Computed values

1. KNbTe₂ (#194), (0001) surface plane: r²SCAN+rVV10 (remark: may be polar) surface energy 0.88 J/m²
2. CeWO₄Cl (#7): GGA-PBEsol spin moment of Ce 0.74 μB
3. MoTe₂O₇ (#14), (001) surface plane: r²SCAN surface energy 0.33 J/m²
4. Ca2TiTaO6 (C2/m): r²SCAN+U bulk over shear modulus 2.24, longitudinal sound speed 7.05 km/s, transverse sound speed 3.73 km/s, mean sound speed 4.16 km/s, Debye temperature 542 K, minimum lattice thermal conductivity 1.5 W/(m K)